First-principles data

TiMg₃SrN₄ in No. 88, O-on-N substitution, site 16f at 0.08 0.08 0.94 by r²SCAN with HSE06 band edges (remark: further charges may be stable) => transition level below conduction band (+1/0) 0.70 eV
Ti₃Ca₂O₈ in No. 12, O self-interstitial by r²SCAN with HSE06 band edges (remark: further charges may be stable) => transition level below conduction band (+3/+2) 3.69 eV, transition level above valence band (+2/0) 1.23 eV, transition level below conduction band (+2/0) 3.19 eV, transition level above valence band (0/-2) 2.38 eV, transition level below conduction band (0/-2) 2.04 eV